At the r2SCAN level, ErCoGa in Pnma shows a ħω_p of 2.43 eV, a root-mean-square Fermi velocity of 2.56 ×10⁵ m/s, a resistivity–mean free path product (ρλ) of 23.1 ×10⁻¹⁶ Ω m², a lowest plasma frequency ωp of 1.84 eV, a plasma frequency along the direction where it is highest of 2.94 eV and a ρλ product along the best axis of 16.6 ×10⁻¹⁶ Ω m². At the r2SCAN level, CaLaN4 in C2 shows a ħω_p of 4.86 eV, a root-mean-square Fermi velocity of 5.20 ×10⁵ m/s, a resistivity–mean free path product (ρλ) of 11.4 ×10⁻¹⁶ Ω m², a lowest plasma frequency ωp of 2.94 eV, a plasma frequency along the direction where it is highest of 5.59 eV and a ρλ product along the best axis of 8.63 ×10⁻¹⁶ Ω m². According to r2SCAN, Cu2Au2Sb in P4/mbm has a ħω_p of 5.96 eV, a root-mean-square Fermi velocity of 8.57 ×10⁵ m/s, a resistivity–mean free path product (ρλ) of 12.4 ×10⁻¹⁶ Ω m², a lowest plasma frequency ωp of 5.43 eV, a plasma frequency along the direction where it is highest of 6.21 eV and a ρλ product along the best axis of 11.7 ×10⁻¹⁶ Ω m². According to r2SCAN, Ba12PdAu6 in R-3 has a ħω_p of 1.52 eV, a root-mean-square Fermi velocity of 2.25 ×10⁵ m/s, a resistivity–mean free path product (ρλ) of 51.2 ×10⁻¹⁶ Ω m², a lowest plasma frequency ωp of 1.43 eV, a plasma frequency along the direction where it is highest of 1.69 eV and a ρλ product along the best axis of 44.3 ×10⁻¹⁶ Ω m². At the r2SCAN level, Sc2CoSi in Amm2 shows a ħω_p of 2.94 eV, a root-mean-square Fermi velocity of 3.11 ×10⁵ m/s, a resistivity–mean free path product (ρλ) of 18.9 ×10⁻¹⁶ Ω m², a lowest plasma frequency ωp of 1.26 eV, a plasma frequency along the direction where it is highest of 4.29 eV and a ρλ product along the best axis of 9.83 ×10⁻¹⁶ Ω m². According to r2SCAN, SrNi2P4 in I4/mmm has a ħω_p of 3.38 eV, a root-mean-square Fermi velocity of 5.07 ×10⁵ m/s, a resistivity–mean free path product (ρλ) of 22.8 ×10⁻¹⁶ Ω m², a lowest plasma frequency ωp of 3.19 eV, a plasma frequency along the direction where it is highest of 3.47 eV and a ρλ product along the best axis of 22.5 ×10⁻¹⁶ Ω m². According to r2SCAN, ordered Ta0.5Nb0.5Mo in F-43m has a ħω_p of 8.01 eV, a root-mean-square Fermi velocity of 8.07 ×10⁵ m/s and a resistivity–mean free path product (ρλ) of 6.68 ×10⁻¹⁶ Ω m². According to r2SCAN, Ba4Sr3 in I4/mmm has a ħω_p of 1.56 eV, a root-mean-square Fermi velocity of 3.12 ×10⁵ m/s, a resistivity–mean free path product (ρλ) of 68.9 ×10⁻¹⁶ Ω m², a lowest plasma frequency ωp of 1.43 eV, a plasma frequency along the direction where it is highest of 1.80 eV and a ρλ product along the best axis of 55.4 ×10⁻¹⁶ Ω m².